Formula  Space group  System  Theory  Remark  Result
Ba<sub>2</sub>HfSe<sub>5</sub>Zn  Cmc2<sub>1</sub>  -  r2SCAN+rVV10  -  elastic constant (C44) 18.2 GPa; elastic constant (C55) 35.2 GPa; elastic constant (C66) 30.6 GPa
AgPRh<sub>5</sub>  P4/mmm  -  DFT (PBEsol)  -  energy of formation -0.09 eV/atom
FeMoSi  Cmcm  -  DFT (r2SCAN)  -  shear modulus 137 GPa; Young's modulus 345 GPa
AlIrRhTi  F-43m  -  DFT (r2SCAN)  -  volume 14.2 Å³/atom
brownmillerite In<sub>2</sub>O<sub>5</sub>Sr<sub>2</sub>  Ima2  -1.2% (100) biaxial strain  DFT (r2SCAN)  -  lowest optical phonon at the zone centre (negative if imaginary) 65.11 cm⁻¹; mean electronic relative permittivity 3.852; long-wavelength refractive index (mean over directions) 1.962
ordered Ta<sub>0.5</sub>Nb<sub>0.5</sub>N  P6<sub>3</sub>/mmc  -  DFT (r2SCAN)  -  net moment 0.00 μB/atom
HPSe<sub>3</sub>Tl  C2/m  -  r2SCAN+rVV10  -  electron mass (along b) 0.24 m_e; electron mass (along a) 0.26 m_e; electron mass (normal to the ab plane) 1.2 m_e
ordered TiCl<sub>1.5</sub>Br<sub>1.5</sub>  Amm2  -  DFT-LDA  doubtful: it includes the strain energy of another functional's geometry  energy of formation -1.72 eV/atom
CsErS<sub>2</sub>  R-3m  -  r2SCAN+rVV10  -  shear modulus 30.4 GPa; Young's modulus 75.7 GPa; Poisson ratio 0.25; density 5.41 g/cm³; hydrostatic bulk modulus 49.5 GPa; universal anisotropy index 0.63
film of hexagonal NbN(10-10) on δ-UO<sub>3</sub>(100)  -  -  r2SCAN+rVV10  this method failed a lab check: work of separation  work of separation 0.59 J/m²
Li<sub>5</sub>OP  P4/mmm  -  MACE-MPA-0 (machine-learned potential)  -  energy of formation -1.05 eV/atom
DySbSc(101) surface  P4/nmm  terminated by Sc over Sb  r2SCAN+rVV10  -  work function 3.11 eV
Sn3PbCl8  Cm  -  DFT (r2SCAN)  -  mean distance from Pb to its 7 nearest neighbours 3.008 Å; mean distance from Sn to its 7 nearest neighbours 2.997 Å
CuLuSb<sub>2</sub>  P4/nmm  -  DFT (r2SCAN)  -  plasma frequency 5.17 eV; rms Fermi velocity 8.89 ×10⁵ m/s; resistivity times mean free path 18.8 ×10⁻¹⁶ Ω m²; lowest plasma frequency 2.61 eV; highest plasma frequency 6.06 eV; resistivity times mean free path along best axis 14.4 ×10⁻¹⁶ Ω m²
film of tetragonal TiAl(101) on delafossite PtCoO<sub>2</sub>(01-12), lattice match 4  -  -  r2SCAN+rVV10  -  work of separation 3.54 J/m²; shortest distance across 1.84 Å; contact potential -0.563 eV
Li2WF6  P42/mnm  -  r2SCAN+U  -  nearest neighbours (W–F) 1.96 Å; nearest neighbours (Li–F) 2.02 Å